Simulation summary

MnSe (No. 194) | DFT (PBE) | unit-cell volume: 76.35 Å³ | number of formula units Z: 2
CdNi2O4 (Fd-3m) | DFT (PBEsol) | unit-cell volume (56 atoms): 600.3 Å³ | volume per atom: 10.72 Å³
YNi4Sn (No. 65) | DFT (r2SCAN) | unit-cell volume (12 atoms): 179.9 Å³ | volume per atom: 14.99 Å³
Zn3SeTe2 (Cc) | DFT (r2SCAN) | unit-cell volume (Z = 4): 636.2 Å³ | volume per atom: 26.51 Å³
Sr2WO5 (P212121) | r2SCAN+U | unit-cell volume: 442.2 Å³ | number of atoms in the cell: 32
Sr2IrPtSn4 (No. 38) | SevenNet-l3i5 (machine-learned potential) | unit-cell volume (Z = 2): 405.2 Å³
W3Cr5 (No. 123) | r2SCAN-L | unit-cell volume (8 atoms): 105.5 Å³ | volume per atom: 13.19 Å³
ZrTa2AlC2 (P63/mmc) | DFT (r2SCAN) | unit-cell volume: 167.0 Å³ | number of formula units Z: 2
TaPt3 (Pm-3m) | DFT (r2SCAN) | unit-cell volume: 62.61 Å³ | number of atoms in the cell: 4 | volume per atom: 15.65 Å³
YLu3Cu4C4 (No. 38) | SevenNet-l3i5 (machine-learned potential) | unit-cell volume (Z = 2): 371.8 Å³ | volume per atom: 15.49 Å³
BaSn2S3 (No. 63) | DFT (PBE) | unit-cell volume: 768.1 Å³ | number of atoms in the cell: 24
Zr3PbO (No. 63) | DFT (r2SCAN) | unit-cell volume (20 atoms): 373.8 Å³